First-principles data

Heusler-type trimanganese silicide by r²SCAN (remark: doubtful) => volume of the unit cell (Z = 4) 172.8 Å³, volume per atom 10.80 Å³
cubic Mg<sub>6</sub>NiO<sub>8</sub> (Fm-3m) by r²SCAN => cell volume (60 atoms) 577.5 Å³, volume per atom 9.626 Å³